DFT results

With Meep, on r2SCAN with the gap of HSE06, we obtain for ScYLiNaSeS3 (No. 160) a wire grid's extinction ratio at 193 nm of 56.5 dB and a wire grid's transmittance at 193 nm of 28 %.